{"compound": "Y₃Si₅ deposited on Si(111), with interfacial Cl", "method": "r2SCAN with HSE06 band edges", "remark": "this method failed its lab check", "Schottky barrier to the conduction band [eV]": 0.45, "Schottky barrier to the valence band [eV]": 0.67}
{"compound": "Pd(111) [Fm-3m] deposited on GeS(100) [Pnma]", "method": "r2SCAN+rVV10 with HSE06 band edges", "remark": "this method failed a lab check: a barrier's change between two metals on one substrate", "Schottky barrier to the conduction band [eV]": 0.83, "Schottky barrier to the valence band [eV]": 0.85}
{"compound": "Co₂FeAl(110) [Fm-3m] deposited on InGaP₂(100) [P-4m2] [zincblende (110)]", "method": "r2SCAN+rVV10 with HSE06 band edges", "remark": "this method failed a lab check: a barrier's change between two metals on one substrate", "Schottky barrier to the conduction band [eV]": 0.54, "Schottky barrier to the valence band [eV]": 1.24}
{"compound": "Mo(110) bonded to corundum-structured Ga₂O₃(01−12)", "method": "r2SCAN+rVV10 with HSE06 band edges", "remark": "the interface didn't stay intact", "Schottky barrier to the conduction band [eV]": 0.69}
{"compound": "Hf3Rh5 on BeTe(110)", "method": "r2SCAN with HSE06 band edges", "remark": "this method failed its lab check", "Schottky barrier to the conduction band [eV]": 1.56, "Schottky barrier to the valence band [eV]": 0.85}
{"compound": "Zr₃Si₂ deposited on Si(100)", "method": "r2SCAN with HSE06 band edges", "Schottky barrier to the conduction band [eV]": 0.184, "Schottky barrier to the valence band [eV]": 0.935}
{"compound": "P6/mmm LaGa2(10-12) on I-42m Cu2ZnSiTe4(001)", "method": "r2SCAN+rVV10 with HSE06 band edges", "remark": "this method failed a lab check: a barrier's change between two metals on one substrate", "Schottky barrier to the conduction band [eV]": 0.41, "Schottky barrier to the valence band [eV]": 0.47}
{"compound": "Au(001) bonded to Zr-terminated SrZrO₃(101)", "method": "r2SCAN+rVV10 with HSE06 band edges", "Schottky barrier to the conduction band [eV]": 2.38}
{"compound": "NiGe(001) [Pnma] deposited on 4H SiC(11-20)", "method": "r2SCAN+rVV10 with HSE06 band edges", "remark": "this method failed a lab check: a barrier's change between two metals on one substrate", "Schottky barrier to the conduction band [eV]": 1.32, "Schottky barrier to the valence band [eV]": 1.82}
{"compound": "La(0001) [P6₃/mmc] deposited on ScF₃(110) [Pm-3m]", "method": "r2SCAN+rVV10 with HSE06 band edges", "remark": "this method failed a lab check: a barrier's change between two metals on one substrate", "Schottky barrier to the conduction band [eV]": 1.20, "Schottky barrier to the valence band [eV]": 7.59}
{"compound": "Cu₃Sn(001) [Pmmn] deposited on ZnSe(100) [F-43m]", "method": "r2SCAN+rVV10 with HSE06 band edges", "remark": "this method failed a lab check: a barrier's change between two metals on one substrate", "Schottky barrier to the conduction band [eV]": 1.30, "Schottky barrier to the valence band [eV]": 1.04}
{"compound": "LaGa₂(0001) [P6/mmm] deposited on YScO₃(110) [Pnma]", "method": "r2SCAN+rVV10 with HSE06 band edges", "remark": "this method failed a lab check: a barrier's change between two metals on one substrate", "Schottky barrier to the conduction band [eV]": 2.10, "Schottky barrier to the valence band [eV]": 4.20}
{"compound": "Pt₂Te₃(0001) [R-3m] deposited on SiC(110) [F-43m]", "method": "r2SCAN+rVV10 with HSE06 band edges", "remark": "this method failed a lab check: a barrier's change between two metals on one substrate", "Schottky barrier to the conduction band [eV]": 0.46, "Schottky barrier to the valence band [eV]": 1.76}
{"compound": "Hf(0001) [P6₃/mmc] deposited on Ba₂NF(10-14) [R-3m]", "method": "r2SCAN+rVV10 with HSE06 band edges", "remark": "this method failed a lab check: a barrier's change between two metals on one substrate", "Schottky barrier to the conduction band [eV]": 0.16, "Schottky barrier to the valence band [eV]": 1.68}
{"compound": "NiB(010) [Cmcm] deposited on KPrO₂(10-14) [R-3m]", "method": "r2SCAN+rVV10 with HSE06 band edges", "remark": "this method failed a lab check: a barrier's change between two metals on one substrate; 4f levels left out", "Schottky barrier to the conduction band [eV]": 3.06, "Schottky barrier to the valence band [eV]": 1.97}
{"compound": "WIr deposited on AlGaAs₂(110)", "method": "r2SCAN with HSE06 band edges", "remark": "this method failed its lab check", "Schottky barrier to the conduction band [eV]": 0.78, "Schottky barrier to the valence band [eV]": 0.96}
{"compound": "VCoSi deposited on β-Ga₂O₃(100)", "method": "r2SCAN with HSE06 band edges", "remark": "this method failed its lab check", "Schottky barrier to the conduction band [eV]": 0.28, "Schottky barrier to the valence band [eV]": 3.91}
{"compound": "P63/mmc Re(10-10) on Pm-3m SrMnO3(111)", "method": "r2SCAN+rVV10 with HSE06 band edges", "remark": "this method failed a lab check: a barrier's change between two metals on one substrate", "Schottky barrier to the conduction band [eV]": 0.38, "Schottky barrier to the valence band [eV]": 1.57}
{"compound": "Ru(10-10) [P6₃/mmc] deposited on SrHfO₃(101) [Pnma]", "method": "r2SCAN+rVV10 with HSE06 band edges", "remark": "this method failed a lab check: a barrier's change between two metals on one substrate", "Schottky barrier to the conduction band [eV]": 2.31, "Schottky barrier to the valence band [eV]": 3.43}
{"compound": "NbPd₃(112) [I4/mmm] deposited on BAs(110) [F-43m]", "method": "r2SCAN+rVV10 with HSE06 band edges", "remark": "this method failed a lab check: a barrier's change between two metals on one substrate", "Schottky barrier to the conduction band [eV]": 1.24, "Schottky barrier to the valence band [eV]": 0.517}
{"compound": "amorphous Al₀.₅Er₀.₅O₁.₀₉N₀.₂₇ on a GaN substrate", "method": "r2SCAN with hybrid band edges", "remark": "a learned potential made the glass; this method failed a lab check: barrier for electrons; 4f levels left out", "conduction-band offset ΔEc (Al₀.₅Er₀.₅O₁.₀₉N₀.₂₇ minus GaN) [eV]": 1.22}
{"compound": "TiIr₃ deposited on AlGaAs₂(001)", "method": "r2SCAN with HSE06 band edges", "remark": "this method failed its lab check", "Schottky barrier to the conduction band [eV]": 0.76, "Schottky barrier to the valence band [eV]": 0.98}
{"compound": "PtTe₂ deposited on AlGaN₂(0001)", "method": "r2SCAN with HSE06 band edges", "remark": "this method failed its lab check", "Schottky barrier to the conduction band [eV]": 0.90, "Schottky barrier to the valence band [eV]": 3.29}
{"compound": "ZrB₁₂ deposited on BAs(001)", "method": "r2SCAN with HSE06 band edges", "remark": "this method failed its lab check", "Schottky barrier to the conduction band [eV]": 0.83, "Schottky barrier to the valence band [eV]": 0.94}